Simulation summary

r2SCAN run on ZrPdO₃ [P2₁, monoclinic] finished: total spin moment per formula unit = 0.00 μB
r2SCAN+rVV10 run on IrScBiO₆ [P3̄1c, trigonal] finished: magnetic moment = 0.00 μB/formula unit
r2SCAN run on PbGaCo₃Mn₃ [P4mm, tetragonal] (remark: another spin order may be lower) finished: total spin moment per formula unit = 14.50 μB
r2SCAN+rVV10 run on Sc₃Se₅ [P1̄, triclinic] finished: magnetic moment = 0.00 μB per formula unit
PBE run on VPtTe4 [P2/m] (remark: other calculations of this phase find no net moment) finished: net magnetic moment = 1.62 μB per formula unit
r2SCAN run on Mn₂MoC₂ [Cmcm, orthorhombic] finished: magnetic moment per formula unit = 5.67 μB
r2SCAN run on MoY₃S₆ [R3̄, rhombohedral] (remark: not the ground state; doubtful: a missing or small moment may come from starting with too little spin, or none) finished: total moment μ_tot = 0.00 μB per formula unit
r2SCAN run on PuOBr [P4/nmm, tetragonal] finished: net moment per formula unit = 0.00 μB
r2SCAN+rVV10 run on CrCsO₃Cl [P2₁/c, monoclinic] finished: total spin moment per formula unit = 0.00 μB
r2SCAN+rVV10 run on VPtKO₄ [P4₂/mnm, tetragonal] finished: magnetic moment = 0.00 μB per formula unit
HSE06 run on Ho₂AcO₉H₉ [P6₃/m, hexagonal] (remark: 4f moments left out) finished: magnetic moment = 0.00 μB/formula unit
r2SCAN run on HfO₂ [I4/m, tetragonal] finished: magnetic moment = 0.00 μB per formula unit
r2SCAN+rVV10 run on RuCdCs₂Te₄ [I4̄2m, tetragonal] finished: magnetic moment = 0.00 μB/formula unit
r2SCAN+rVV10 run on V₃MoO₂₀P₄ [P2, monoclinic] (remark: the magnetic order is undecided) finished: total spin moment per formula unit = 1.00 μB
r2SCAN+rVV10 run on Co₈Mn [I4/mmm, tetragonal] finished: total spin moment per formula unit = 17.92 μB
r2SCAN+U+rVV10 run on VGaBr₄ [C2/m, monoclinic] finished: magnetic moment per formula unit = 0.00 μB